r2SCAN predicts that monoclinic Al₃F₁₂NaRb₂ (P2₁/m, no. 11) has a rms displacement along one axis at 0 K (Rb) of 0.055 Å, a rms displacement along one axis at 0 K (Na) of 0.064 Å, a rms displacement along one axis at 0 K (Al) of 0.045 Å and a rms displacement along one axis at 0 K (F) of 0.064 Å.

r2SCAN+U predicts that dolomite-type B₂MnO₆Sn has a rms displacement along one axis at 0 K (Mn) of 0.043 Å, a rms displacement along one axis at 0 K (Sn) of 0.030 Å, a rms displacement along one axis at 0 K (B) of 0.051 Å and a rms displacement along one axis at 0 K (O) of 0.054 Å.

r2SCAN gives orthorhombic InNTi₃ (Cmcm, no. 63) a rms displacement along one axis at 0 K (Ti) of 0.041 Å, a rms displacement along one axis at 0 K (In) of 0.035 Å and a rms displacement along one axis at 0 K (N) of 0.052 Å.

r2SCAN predicts that orthorhombic AgF₂ has a rms displacement along one axis at 0 K (Ag) of 0.041 Å and a rms displacement along one axis at 0 K (F) of 0.070 Å.